## tetragonal Be2TeSe in I-42d, tellurium on the selenium site (Te_Se), under the most favorable growth conditions for the defect
r²SCAN with HSE06 band edges results
energy of defect formation with the Fermi level at the gap centre: 0.09 eV

## hexagonal AgCoO2 in P6_3/mmc, silver vacancy (V_Ag), at (0, 0, 0) on Wyckoff site 2a, growth optimized to form this defect
r²SCAN with HSE06 band edges results
remark: further charges may be stable
energy of defect formation with the Fermi level at the gap centre: 0.90 eV

## tetragonal AlTaO4 in I4_1md, tantalum vacancy (V_Ta), under the most favorable growth conditions for the defect
r²SCAN with HSE06 band edges results
remark: further charges may be stable
energy of defect formation with the Fermi level at the gap centre: 6.10 eV

## triclinic C7H7NO6Sr in P-1, fluorine dopant on an oxygen site (F_O), chemical potentials from equilibrium with the compound's decomposition products, position 2i, (x, y, z) = (0.35, 0.85, 0.47)
r²SCAN+rVV10 with HSE06 band edges results
energy of defect formation with the Fermi level at the gap centre: 1.07 eV

## hexagonal Hf2N2Se in P6_3/mmc, hafnium self-interstitial (Hf_i), under the most favorable growth conditions for the defect
r²SCAN with HSE06 band edges results
remark: further charges may be stable
energy of defect formation with the Fermi level at the gap centre: 4.18 eV

## K2NiF4-type Ca2GeO4, hydrogen at an interstitial site (H_i), under the most favorable growth conditions for the defect
r²SCAN with HSE06 band edges results
energy of defect formation with the Fermi level at the gap centre: 1.24 eV

## orthorhombic Ag2BiSbSe4 in Imma, nitrogen dopant on a selenium site (N_Se), 8h site at (0, 0.0, 0.25), under the most favorable growth conditions for the defect
r²SCAN with HSE06 band edges results
energy of defect formation with the Fermi level at the gap centre: 2.63 eV

## tetragonal Sr2MgMoO6, lithium dopant on a strontium site (Li_Sr), under the most favorable growth conditions for the defect
r²SCAN with HSE06 band edges results
remark: further charges may be stable
energy of defect formation with the Fermi level at the gap centre: 1.67 eV

## tetragonal CuAl3P2Se2 in P-4m2, magnesium dopant on a copper site (Mg_Cu), under the most favorable growth conditions for the defect
r²SCAN with HSE06 band edges results
energy of defect formation with the Fermi level at the gap centre: 0.60 eV

## BiInTeS2 in P21/m, F on S's site, site 2e at 0.9 0.25 0.57, in the growth that favours it most
r²SCAN+rVV10 with HSE06 band edges results
energy of defect formation with the Fermi level at the gap centre: -0.08 eV

## Al3BC3 in P63cm, B vacancy, site 4b at 1/3 2/3 0.26, in the growth that favours it most
r²SCAN with HSE06 band edges results
remark: further charges may be stable
energy of defect formation with the Fermi level at the gap centre: 3.47 eV

## orthorhombic MgCrO4 in Cmcm, hydrogen at an interstitial site (H_i), at the chemical potentials of the host's decomposition phases
r²SCAN with HSE06 band edges results
energy of defect formation with the Fermi level at the gap centre: 0.39 eV